Ag2ZnCoF6 (#14) | r2SCAN+U and HSE06 | frequency of the strongest IR mode: 197 cm^-1 | integrated molar absorption coefficient of the strongest IR band: 265 km/mol | total infrared absorption intensity: 2109 km/mol | maximum polar-mode LO frequency ωLO: 488 cm^-1